Calculated properties

When Na₂Zn₃Al in R3̄m is calculated with r2SCAN meta-GGA, the elastic shear modulus is 28 GPa and the modulus of elasticity is 69 GPa. As measured, Th3N4 (R-3m) has a density of 10.55 g/cm³ (hexagonal, X-ray). We ran r2SCAN meta-GGA on thorium(IV) nitride in R3̄m and found that its elastic shear modulus is 51.7 GPa, its modulus of elasticity is 140 GPa, its Poisson's ratio is 0.35, its ρ is 10.5 g/cc, its incompressibility K is 146 GPa and its elastic anisotropy index Aᵁ is 3.5.